Calculated properties

According to r2SCAN+rVV10, C5H13NO (P212121, no. 19) has a hole mass (along b) of 8.5 m_e and a hole mass (along a) of 28 m_e.

At the r2SCAN+rVV10 level, Na2SrThSe4 (P2/m, no. 10) shows a hole mass (at 2° from [101]) of 0.78 m_e, a hole mass (along b) of 2.7 m_e and a hole mass (along [10−1]) of 6.1 m_e.

According to r2SCAN+U, MgFe4(PO4)4 (P-1, no. 2) has a hole mass (along [1−10]) of 44 m_e.

According to r2SCAN, barium hexafluoroiridate(IV) (R-3m, no. 166) has a hole mass (in the ab plane) of 13 m_e and a hole mass (along c) of 17 m_e.

According to r2SCAN+rVV10, ScUCl6 (C2/m) has a hole mass (along [101]) of 15 m_e.

According to r2SCAN+U, Na3Ag3MnCl8 (R-3m) has a hole mass (in the ab plane) of 3.8 m_e and a hole mass (along c) of 8.6 m_e.

According to r2SCAN+rVV10, SiH2ClF (Cmc21) has a hole mass (along a) of 0.95 m_e, a hole mass (along c) of 3.0 m_e and a hole mass (along b) of 6.3 m_e.

At the r2SCAN level, CuGe12Si16P3 (P1) shows a hole mass (at 18° from [01−1]) of 0.18 m_e, a hole mass (at 18° from [111]) of 0.50 m_e and a hole mass (at 19° from [1−10]) of 2.6 m_e.